r2SCAN meta-GGA run on BeCd2S4Zn (Pc) finished: ΔH_f = -0.94 eV per atom